Simulation summary

Formula & Method & Cell volume [Å³] & Number of formula units Z & Volume per atom [Å³] \\
\hline
zinc blende lead sulphide & GGA-PBEsol & 279.4 & 4 & 34.92 \\